Computed values

rock-salt SrSe (space group Fm-3m) / PBEsol on HSE06 bands + SOC / direction-averaged μ$_{e}$ at 300 K 52.05 cm²/(V s) / electron mobility parallel to the applied stress at 300 K 52.05 cm²/(V s) / average electron mobility perpendicular to the stress at 300 K 52.05 cm²/(V s)
TiTaGe2Si2 (space group F222), (110) surface, 8.5 Å film / DFT-LDA (remark: doubtful: it includes the strain energy of another functional's geometry) / surface formation energy 2.42 J m⁻²
NiAs-type MnSe, transition: Néel / r2SCAN linear response, Monte Carlo / Néel point calculated by the linear-response method 480 K [experimental value: MnSe (Fm-3m): Néel temperature 160 K (lower of two listed transition temperatures)]
Na-Au compound Na$_{2}$Au (space group I4/mcm, no. 140) / r²SCAN / formation enthalpy -0.28 eV per atom
LuAgTe$_{2}$ (lutetium silver telluride) (space group P$\bar{4}$2$_{1}$m, no. 113) / HSE / calculated smallest valence-to-conduction band separation at the same k-point 1.45 eV
WSTe (space group P6$_{3}$mc, no. 186), isolated sheet, 2 layers / PBE+D3(BJ) / cleavage energy 0.82 J m⁻²
Pb2CdWO6 (space group R3) / HSE06 with spin-orbit coupling / uniaxial spin fraction at the CB edge (HSE06) 69 % / CBM spin splitting (HSE06) 87 meV / bandgap calculated using HSE06 with SOC 3.53 eV / HSE06 share of the spin texture along one axis near the VBM 75 % / HSE06 spin splitting at the valence band maximum 20 meV / Rashba parameter at the conduction band minimum (HSE06) 0.69 eV Å
Mn$_{2}$La$_{2}$SiO$_{7}$ (space group P$\bar{4}$2$_{1}$m, no. 113), double counting: following, kelvin: 600 / PBEsol+DMFT at 600 K / percentage of magnetic-ion-derived states at the poorer edge of the DMFT gap E$_{g}$, reported as 0 if E$_{g}$ is zero or set by a wide band 17 %
La2C2Cl (space group C2/c) / r2SCAN+rVV10 / largest plasma energy ħω_p along any direction 4.44 eV / largest minus smallest principal plasma frequency 3.91 eV
KPt2B2 (space group I4/mmm) / r²SCAN / calculated density 7.99 g/cm³ / E$_{hull}$ (compound itself excluded from the hull) 329 meV per atom / cohesive energy of the solid 5.03 eV per atom / electronic DOS g(E$_{F}$) 0.52 per eV per atom
Mg$_{2}$GeO$_{4}$ (space group Fd$\bar{3}$m, no. 227), +2.25% biaxial strain in the (001) plane, other dimensions held / HSE06@PBE / calculated band gap 4.76 eV [experimental value: Mg2GeO4 (spinel, Fd-3m): optical gap 5.1 eV (film, spectroscopic ellipsometry)]
NiC$_{4}$Bi$_{2}$ (space group P2$_{1}$/m, no. 11) / HSE / calculated band gap 0.00 eV
SnMgCSe (space group R3m, no. 160), -2.4% uniaxial strain along [11-20], other dimensions held / GGA-PBEsol / lowest Γ-point phonon frequency excluding acoustic modes (imaginary reported as negative) 88.25 cm^-1
NaMg2PS (space group P3m1) / G₀W₀@r2SCAN, before the exciton / calculated QP gap E$_{g}$ (G₀W₀, no e–h interaction) 2.83 eV
MnF$_{4}$ (manganese fluoride) (space group I4/mmm, no. 139) / r²SCAN / net spin moment 0.00 Bohr magnetons per atom
Ba$_{2}$CoNbO$_{6}$ (barium cobalt niobium oxide) (space group Fm$\bar{3}$m, no. 225) / GGA-PBEsol / formation enthalpy -2.52 eV per atom
LuAuS2 (space group P21/c) / r²SCAN / V/N 22.5 Å³ per atom
Pd-Cu-In compound Pd$_{2}$CuIn (space group P$\bar{6}$m2, no. 187) / PET-OMAD-S (machine-learned potential) / B$_{0}$ 131 GPa
Sc3YN (space group Pm-3m) / DFT-LDA / V/N 18.6 Å³ per atom
RbTe (space group Pbam) / HSE / calculated band gap 1.61 eV
epsilon-TiH$_{2}$ (space group I4/mmm, no. 139) / r²SCAN (remark: without LO-TO splitting) / highest-frequency Γ mode without LO–TO splitting 1412 cm^-1
cubic Rb$_{2}$Te / GGA-PBE (remark: doubtful) / m$_{h}$* (harmonic average over directions) 2.365 m_0
HfSb (hafnium antimonide) (space group Cmcm, no. 63) / r²SCAN / V/N 22.9 Å³ per atom
NiAs-type ScTe (space group P6$_{3}$/mmc, no. 194), +2.4% uniaxial strain along [0001] / r²SCAN / V/N 25.8 Å³ per atom